DFT results

* NaTl2O2F3 [R-3m, #166]: r2SCAN+rVV10 density 7.67 g cm⁻³, energy of cohesion 3.50 eV atom⁻¹
* Heusler Ru2TiSn [Fm-3m]: r2SCAN density 10.02 g cm⁻³, formation energy with respect to competing phases -137 meV per atom, energy of cohesion 5.78 eV atom⁻¹
* gamma''-NbNi3 [I4/mmm, #139]: r2SCAN density 9.26 g cm⁻³, formation energy with respect to competing phases 7 meV per atom, energy of cohesion 5.37 eV atom⁻¹, N(EF) 0.38 per eV per atom
* Rb2NaH2(BH4) [P3m1, #156]: r2SCAN+rVV10 density 2.13 g cm⁻³, formation energy with respect to competing phases 75 meV per atom, energy of cohesion 2.63 eV atom⁻¹
* hexavanadium tridecaoxide (V6O13) [C2/m, #12]: r2SCAN density 3.95 g cm⁻³, energy of cohesion 6.01 eV atom⁻¹ [experiment: density = 3.9 g/cm³ (monoclinic)]
* Pd2B [Pnnm, #58]: r2SCAN density 9.76 g cm⁻³, formation energy with respect to competing phases -32 meV per atom, energy of cohesion 5.07 eV atom⁻¹, N(EF) 0.26 per eV per atom [experiment: density = 9.93 g/cm³ (orthorhombic, theoretical density from lattice)]
* lutetium oxide chloride (LuOCl) [R-3m, #166]: r2SCAN+D4 density 6.82 g cm⁻³, formation energy with respect to competing phases -98 meV per atom
* FeSb2O3F2 [Cmcm, #63]: r2SCAN+U density 4.71 g cm⁻³, formation energy with respect to competing phases 52 meV per atom
* Er3Si5 [P-62m, #189]: r2SCAN density 7.01 g cm⁻³, formation energy with respect to competing phases 10 meV per atom, N(EF) 0.31 per eV per atom
* NaLuCl4 [P2/c, #13]: r2SCAN+rVV10 density 3.65 g cm⁻³, formation energy with respect to competing phases 0 meV per atom, energy of cohesion 4.30 eV atom⁻¹
* AcNi2Sb2 [P4/nmm, #129]: r2SCAN density 9.20 g cm⁻³, formation energy with respect to competing phases 3 meV per atom, energy of cohesion 4.27 eV atom⁻¹, N(EF) 0.44 per eV per atom
* Nb3Ni5Sb5 [C2]: PBE density 7.54 g cm⁻³, formation energy with respect to competing phases -21 meV per atom, energy of cohesion 4.78 eV atom⁻¹
* KGaSn2Se6 [P1]: r2SCAN+rVV10 density 4.58 g cm⁻³, formation energy with respect to competing phases 21 meV per atom, energy of cohesion 3.41 eV atom⁻¹
* CaMn2Si2 [I4/mmm, #139]: PBE density 4.23 g cm⁻³, formation energy with respect to competing phases 25 meV per atom, energy of cohesion 4.17 eV atom⁻¹, N(EF) 0.45 per eV per atom
* delafossite YCuO2 [R-3m, #166]: r2SCAN density 5.00 g cm⁻³, formation energy with respect to competing phases 18 meV per atom, energy of cohesion 6.02 eV atom⁻¹
* FeAl3Si2 [I-42m, #121]: r2SCAN density 3.73 g cm⁻³, formation energy with respect to competing phases 71 meV per atom, energy of cohesion 4.22 eV atom⁻¹
* CaCuOBr [R-3m, #166]: r2SCAN density 3.90 g cm⁻³, formation energy with respect to competing phases 136 meV per atom, energy of cohesion 4.30 eV atom⁻¹
* Ca2PI [R-3m, #166]: r2SCAN density 3.32 g cm⁻³, formation energy with respect to competing phases -70 meV per atom, energy of cohesion 3.84 eV atom⁻¹
* KAlCr2O8 [R-3, #148]: r2SCAN density 3.07 g cm⁻³, energy of cohesion 5.06 eV atom⁻¹
* PbCdF6 [R-3, #148]: r2SCAN density 5.76 g cm⁻³, formation energy with respect to competing phases -21 meV per atom, energy of cohesion 3.35 eV atom⁻¹
* SrHf(BO3)2 [R-3c]: r2SCAN density 5.23 g cm⁻³, formation energy with respect to competing phases -12 meV per atom, energy of cohesion 6.96 eV atom⁻¹
* Ag3Ir(CN)6 [C2/m]: r2SCAN density 3.96 g cm⁻³, formation energy with respect to competing phases 305 meV per atom, energy of cohesion 5.34 eV atom⁻¹
* K2Li2ZrTe4 [C2/m, #12]: r2SCAN density 4.21 g cm⁻³, formation energy with respect to competing phases -3 meV per atom, energy of cohesion 3.40 eV atom⁻¹
* barium titanium trisulfide (BaTiS3) [Cmc21, #36]: r2SCAN density 4.00 g cm⁻³, formation energy with respect to competing phases -11 meV per atom, energy of cohesion 5.05 eV atom⁻¹